Computed values

Cs4H4Se3SO16 (space group P1) by GGA-PBEsol => cell volume 481.1 Å³, number of formula units Z 1, volume per atom 17.18 Å³
Cd3Se2S (space group Immm) by r²SCAN+rVV10 => cell volume (Z = 2) 260.8 Å³, volume per atom 21.73 Å³
RbGeAs (space group P3m1) by PBEsol+D3 => cell volume 83.20 Å³, number of formula units Z 1, volume per atom 27.73 Å³
ordered Si0.5Sn0.5 (space group Pmna) by PET-OMAD-S (machine-learned potential) => cell volume (8 atoms) 209.4 Å³